Simulation summary

According to rev-vdW-DF2, Au2N2C2SO in Pm, No. 6 has an Au-site bond length averaged over the 2 nearest neighbours of 2.030 Å.
According to r2SCAN, a vanadium monoselenide(10-10) slab in P63/mmc, No. 194 (Se-terminated, with 2 V beneath) has an atom-projected moment m of the V atoms closest to the surface of 2.34 μB.